Within r²SCAN, LaSe₂F in No. 2 is found to have a low-frequency dielectric constant of 12.3.

CdSeO₄ in No. 31 was studied in r²SCAN, where its stiffness matrix element C11 equals 123 GPa, its stiffness matrix element C12 equals 48.3 GPa, its stiffness matrix element C13 equals 57.9 GPa, its stiffness matrix element C22 equals 74.9 GPa, its stiffness matrix element C23 equals 27.3 GPa and its stiffness matrix element C33 equals 88.7 GPa.

Within linear response in r²SCAN, Hf3CSb in Cmcm is found to have an electron-phonon coupling strength of 0.38.

Within r²SCAN, Hf₅Ge₄ in No. 62 (evaluated at temperature T = 300 K) is found to have a frequency ω at which the normalized cumulative κL reaches 50% of 45 cm⁻¹ and a frequency ω at which the normalized cumulative κL reaches 90% of 91 cm⁻¹.

TaSiC₂ in No. 156 (+1.6% equibiaxial strain in (0001), other strain components zero) was studied in GGA-PBEsol, where its calculated energy band gap equals 0.00 eV.

Within GGA-PBEsol, NiAs-type MgTe (+2% uniaxial deformation along [112̄0]) is found to have an orientationally averaged effective hole mass (harmonic average) of 0.284 mₑ, an E_strained − E_unstrained of 1.850 meV/atom and an axial stress under uniaxial loading (tensile positive) of 1.139 GPa.

Within r²SCAN, Ru2ZnSb in Fm-3m is found to have a number of electrons in occupied 4d states per Ru atom of 7.8, an EF-referenced center of mass of the occupied Ru 4d partial DOS of -2.17 eV, a number of electrons in occupied 3d states per Zn atom of 10, an EF-referenced center of mass of the occupied Zn 3d partial DOS of -7.31 eV, a number of electrons in occupied 5s states per Sb atom of 1.4 and an EF-referenced center of mass of the occupied Sb 5s partial DOS of -10.86 eV.

cubic NiS₂ was studied in HSE, where its elastic stiffness coefficient c33 equals 178 GPa, its elastic stiffness coefficient c44 equals 66.2 GPa and its elastic stiffness coefficient c66 equals 66.2 GPa.